{"formula": "monoclinic Rb3PbCr2Br9", "sg": "Cm", "xc": "r2SCAN+U+rVV10", "principal EFG component Vzz at the Pb site [×10²¹ V/m²]": -5.64, "quadrupole asymmetry parameter for lead": 0.65}
{"formula": "orthorhombic LaMg5Rh2", "sg": "Immm", "xc": "r2SCAN", "principal EFG component Vzz at the La site [×10²¹ V/m²]": 9.42, "quadrupole asymmetry parameter for lanthanum": 0.28, "La quadrupolar coupling magnitude [MHz]": 46.9, "highest ν_NQR(La) [MHz]": 9.97, "principal EFG component Vzz at the Rh site [×10²¹ V/m²]": -4.72, "quadrupole asymmetry parameter for rhodium": 0.33}
{"formula": "PbTaSe2", "sg": "P-6m2", "xc": "r2SCAN", "principal EFG component Vzz at the Se site [×10²¹ V/m²]": 0.58, "quadrupole asymmetry parameter for selenium": 0.00}
{"formula": "hexagonal C40 titanium disilicide", "xc": "r2SCAN", "principal EFG component Vzz at the Ti site [×10²¹ V/m²]": 0.99, "quadrupole asymmetry parameter for titanium": 0.81, "Ti quadrupolar coupling magnitude [MHz]": 5.89, "highest ν_NQR(Ti) [MHz]": 1.17, "principal EFG component Vzz at the Si site [×10²¹ V/m²]": -2.38, "quadrupole asymmetry parameter for silicon": 0.38}